With DFT (r2SCAN), we obtain for Au7Sn2C (P-31m) a magnetization M of 0.00 μ_B/atom.

Calculations on Co<sub>2</sub>TaAs<sub>3</sub> (Pnma) with r²SCAN+rVV10 yield a magnetization M of 0.41 μ_B/atom.

Calculations on zinc silicate (Zn<sub>2</sub>SiO<sub>4</sub>) (Fddd) with DFT (r2SCAN) yield a magnetization M of 0.00 μ_B/atom.

With r²SCAN+rVV10, we obtain for Cu2CdSiS4 (I-42m) a magnetization M of 0.00 μ_B/atom.

With hybrid DFT (HSE06), we obtain for wolframite-type nickel molybdate (P2/c) (-2.4% axial strain in the [100] direction) (remark: not the ground state) a magnetization M of 0.33 μ_B/atom.

With OFR2, we obtain for FeInO4 (I41md) a magnetization M of 0.00 μ_B/atom.

With DFT-PBEsol, we obtain for Mg6Pd3Sn (P4/mmm) a magnetization M of 0.00 μ_B/atom.

With BEEF-vdW, we obtain for TiReS3Se (R3m) a magnetization M of 0.05 μ_B/atom.

With DFT (r2SCAN), we obtain for Zr<sub>5</sub>HfN<sub>6</sub> (C2/m) a magnetization M of 0.00 μ_B/atom.

Calculations on PdZnKCl<sub>6</sub> (C2) with r²SCAN+rVV10 yield a magnetization M of 0.00 μ_B/atom.

With DFT (r2SCAN), we obtain for MnAs<sub>2</sub> (Pnnm) a magnetization M of 0.00 μ_B/atom.

With DFT (r2SCAN), we obtain for Cu<sub>2</sub>Ni<sub>2</sub>Mn<sub>4</sub>N (I4/mmm) a magnetization M of 0.06 μ_B/atom.

With hybrid DFT (HSE06), we obtain for silver diphosphide (AgP<sub>2</sub>) (P2<sub>1</sub>/c) a magnetization M of 0.00 μ_B/atom.

Calculations on RuC2O2F2 (Cmce) with optB86b-vdW yield a magnetization M of 0.00 μ_B/atom.

Calculations on germanium arsenide (GeAs) (R3m) with DFT (r2SCAN) yield a magnetization M of 0.00 μ_B/atom.

With DFT (r2SCAN), we obtain for Al<sub>2</sub>Hf<sub>3</sub>N (P4<sub>1</sub>32) a magnetization M of 0.07 μ_B/atom.